Calculated properties

BeZnSe₂ (R3m, rhombohedral) was studied in PBEsol on HSE06 bands + spin-orbit coupling, where its mobility of holes parallel to the basal plane at T = 300 K equals 186.5 cm²/(V s), its c-axis μp at 300 K equals 60.31 cm²/(V s), its ⟨μh⟩ in the strained plane (300 K) equals 186.5 cm²/(V s) and its μh (300 K, perpendicular to the strained plane) equals 60.31 cm²/(V s).

Within PBEsol on HSE06 bands + spin-orbit coupling, Sc2GaN3 (I4/mmm) is found to have a mobility of holes parallel to the basal plane at T = 300 K of 199.3 cm²/(V s), a c-axis μp at 300 K of 96.42 cm²/(V s), a μp (∥ stress, 300 K) of 96.42 cm²/(V s) and an average μh normal to the stress axis at 300 K of 199.3 cm²/(V s).